Crystal & Space group & Method & Result \\
\hline
palladium diselenide & P21/c, no. 14 & r²SCAN+rVV10 & cell volume (Z = 2) 131.5 Å³ \\
TaPt3Zn2 & P4/mmm, no. 123 & r²SCAN-L & cell volume 91.00 Å³; number of formula units Z 1 \\